DFT results

compound & space group & theory & result \\
\hline
Mg3TeSe2 & Immm & SevenNet-l3i5 (machine-learned potential) & unit cell volume 273.2 Å³; number of formula units Z 2; volume per atom 22.77 Å³ \\
Pb$_{6}$HgZnTe$_{8}$ (lead mercury zinc telluride) & No. 10 & SevenNet-l3i5 (machine-learned potential) & volume of the conventional unit cell 552.5 Å³; number of formula units Z 1 \\
TlGaF$_{6}$ (thallium gallium fluoride) & No. 148 & r2SCAN meta-GGA & unit cell volume (hexagonal axes) 318.4 Å³; number of atoms in the cell 24 \\
TaMo3Se7Te & P3m1 & rev-vdW-DF2 & cell volume V 257.1 Å³; number of formula units Z 1 \\
Sr-Mg-Au-Pb compound SrMg$_{2}$Au$_{2}$Pb$_{2}$ & No. 166 & HSE06 hybrid DFT & unit cell volume (hexagonal axes) 522.6 Å³; number of atoms in the cell 21 \\
Ga$_{2}$S$_{2}$Te & No. 109 & WC & unit cell volume 508.9 Å³; number of atoms in the cell 20; volume per atom 25.45 Å³ \\
Pd-Cd-Ga compound Pd$_{8}$CdGa$_{3}$ & No. 1 & PET-OMat-S (machine-learned potential) & unit-cell volume (Z = 1) 187.6 Å³ \\
TaCuAl2 & I-4m2 & GGA-PBEsol & cell volume V 118.5 Å³; number of formula units Z 2 \\
Al$_{5}$BiP$_{4}$ (aluminum bismuth phosphide) & No. 36 & r2SCAN+rVV10 & volume of the unit cell 890.0 Å³; number of atoms in the cell 40 \\
Ga$_{3}$BP$_{4}$ & No. 160 & optB88-vdW & unit cell volume (hexagonal axes, Z = 3) 449.2 Å³ \\
ScTiRu6B & P42/mmc & r2SCAN meta-GGA & cell volume V 249.7 Å³; number of atoms in the cell 18; volume per atom 13.87 Å³ \\
NaTa$_{2}$O$_{6}$ (sodium tantalum oxide) & No. 227 & MACE-MPA-0 (machine-learned potential) & cell volume (72 atoms) 1204 Å³; volume per atom 16.72 Å³ \\
AuAgSc2 & Fm-3m & GGA-PBEsol & volume of the unit cell 305.2 Å³; number of formula units Z 4 \\
Ag-Ga-Al compound Ag$_{8}$GaAl$_{2}$ & No. 12 & r2SCAN meta-GGA & unit cell volume 367.4 Å³; number of formula units Z 2 \\
CaYO$_{2}$Cl & No. 12 & r2SCAN meta-GGA & unit cell volume 377.8 Å³; number of atoms in the cell 20 \\
Ir-Al compound Ir$_{4}$Al$_{5}$ & No. 2 & HSE06 hybrid DFT & cell volume 128.8 Å³; number of formula units Z 1; volume per atom 14.31 Å³ \\